Q: What does PBE+D3(BJ) give for CuInBr4 (P2/m, #10)?
A: The conventional cell volume (6 atoms) is 159.5 Å³.

Task: estimate the DFT (r2SCAN) result for Cu2ZnSiTe2Se2 (P1, #1).
Answer: cell volume 380.5 Å³ and number of formula units Z 2

Task: estimate the DFT (r2SCAN) result for RbNbB2O6 (Cm, #8).
Answer: volume of the conventional unit cell (Z = 2) 286.8 Å³

Task: estimate the MACE-MPA-0 (machine-learned potential) result for K2LiBi (Cmcm, #63).
Answer: unit cell volume (16 atoms) 605.9 Å³ and volume per atom 37.87 Å³